DFT results

Cu1 P1 Se1 [Pnma], mobile electrons / r2SCAN + SOC (remark: The undoped crystal's own electrons and holes change the coefficient by 10 μV/K or more up to 10²¹ per cm³ at 300 K, up to 10²¹ at 600 K and up to 10²¹ at 900 K, and the second set's often at heavier doping and lower temperature too. Those values hang on the overlap, and on giving electrons and holes the same relaxation time. r2SCAN can close a real gap) / absolute Seebeck coefficient S(T = 600 K) at doping level N = 1e+18 cm⁻³ -20 uV/K / absolute Seebeck coefficient S(T = 600 K) at doping level N = 1e+19 cm⁻³ -21 uV/K / absolute Seebeck coefficient S(T = 600 K) at doping level N = 1e+20 cm⁻³ -24 uV/K / absolute Seebeck coefficient S(T = 600 K) at doping level N = 1e+21 cm⁻³ -42 uV/K
STAS (Sr₃Al₃TaSi₂O₁₄), mobile electrons / HSE06 + SOC / absolute Seebeck coefficient S(T = 600 K) at doping level N = 1e+18 cm⁻³ -774 uV/K / absolute Seebeck coefficient S(T = 600 K) at doping level N = 1e+19 cm⁻³ -576 uV/K / absolute Seebeck coefficient S(T = 600 K) at doping level N = 1e+20 cm⁻³ -377 uV/K / absolute Seebeck coefficient S(T = 600 K) at doping level N = 1e+21 cm⁻³ -173 uV/K
CaAlH5 [P21/c], holes / HSE06 + SOC / absolute Seebeck coefficient S(T = 600 K) at doping level N = 1e+18 cm⁻³ 576 uV/K / absolute Seebeck coefficient S(T = 600 K) at doping level N = 1e+19 cm⁻³ 380 uV/K / absolute Seebeck coefficient S(T = 600 K) at doping level N = 1e+20 cm⁻³ 199 uV/K / absolute Seebeck coefficient S(T = 600 K) at doping level N = 1e+21 cm⁻³ 87 uV/K
BaLaCuSeS2 [Cmcm], electrons / r2SCAN + SOC / absolute Seebeck coefficient S(T = 600 K) at doping level N = 1e+18 cm⁻³ -549 uV/K / absolute Seebeck coefficient S(T = 600 K) at doping level N = 1e+19 cm⁻³ -352 uV/K / absolute Seebeck coefficient S(T = 600 K) at doping level N = 1e+20 cm⁻³ -166 uV/K / absolute Seebeck coefficient S(T = 600 K) at doping level N = 1e+21 cm⁻³ -44 uV/K